- Sr3Fe2O4Cl2 in I4/mmm, No. 139, temp. 300 K: r²SCAN+U lattice thermal conductivity (κl) along [100] 4.5 W m⁻¹ K⁻¹, phonon thermal conductivity along b 4.5 W m⁻¹ K⁻¹, lattice thermal conductivity along [001] 1.2 W m⁻¹ K⁻¹
- La4N2S3 in C2/m, at 300 K: r²SCAN+rVV10 lattice thermal conductivity (kL) 6.3 W m⁻¹ K⁻¹, lattice thermal conductivity κl in the absence of isotopic disorder 6.3 W m⁻¹ K⁻¹, phonon thermal conductivity κph in grains of size 100 nm 4.0 W m⁻¹ K⁻¹, phonon thermal diffusivity Dph 4.3 mm²/s, CV/V 1.49 MJ/(m³ K), Cv-weighted anharmonic phonon linewidth as % of frequency 1.4